Crystal  Symmetry  Case  Functional  Result
SrAu₂F₈  Pnnm  -  r2SCAN  Bader volume averaged over Sr sites 17.0 Å³; Bader volume averaged over Au sites 18.7 Å³; Bader volume averaged over F sites 15.6 Å³
vanadium ditelluride  C2/m  -  r2SCAN+rVV10  theoretical band gap in the presence of spin-orbit coupling 0.00 eV
ZnNiHfO₄  Imma  -  r2SCAN+U  formation energy -2.45 eV atom⁻¹
SnGe5  Cm  at 1.5 GPa  r2SCAN  theoretical band gap Eg 0.00 eV